DFT results

Calculations on Rb2NaCrCl6 (space group Fm-3m, #225) with r2SCAN+U+rVV10 yield a largest spin moment within a sphere of 2.72 μB.